At the DFT-r2SCAN level, tetragonal Li₄US₅ [I4/m, no. 87] shows a unit cell volume of 364.2 Å³, a number of atoms in the cell of 20 and a volume per atom of 18.21 Å³.
At the PET-OMAD-S (machine-learned potential) level, CsCl-type ruthenium monosilicide shows a unit cell volume of 24.61 Å³ and a number of atoms in the cell of 2.
At the PBE+D3(BJ) level, alpha-titanium nitride bromide shows a cell volume V (6 atoms) of 108.6 Å³.
At the rVV10 level, Sc2S2Te [Cm] shows a cell volume V (10 atoms) of 239.7 Å³ and a volume per atom of 23.97 Å³.
At the DFT-HSE06 level, Ti2Pt [C2/m] shows a cell volume of 94.48 Å³ and a number of atoms in the cell of 6.
At the r2SCAN+rVV10 level, tetragonal Hf₂Cd [I4/mmm, no. 139] shows a volume of the conventional unit cell of 127.6 Å³, a number of formula units Z of 2 and a volume per atom of 21.27 Å³.
At the r2SCAN+rVV10 level, CsCu2NbTe4 [C2] shows a conventional cell volume of 1017 Å³, a number of atoms in the cell of 32 and a volume per atom of 31.79 Å³.
At the DFT-PBEsol level, rhombohedral ZnNiO₂ [R3̄m, no. 166] shows a volume of the unit cell (hexagonal axes) of 111.9 Å³, a number of formula units Z of 3 and a volume per atom of 9.327 Å³.